First-principles data

formula; symmetry; functional; result
RuZnGaAl; F-43m; HSE03; "unit cell volume 223.5 Å³; number of atoms in the cell 16; volume per atom 13.97 Å³"
Li2BeI4; Pnma; r²SCAN+rVV10; cell volume (28 atoms) 824.0 Å³
Ti4Pb; I4/m; r²SCAN; conventional cell volume (10 atoms) 184.4 Å³
InAlO3; R3c; MACE-MPA-0 (machine-learned potential); "unit cell volume (hexagonal axes) 316.6 Å³; number of atoms in the cell 30"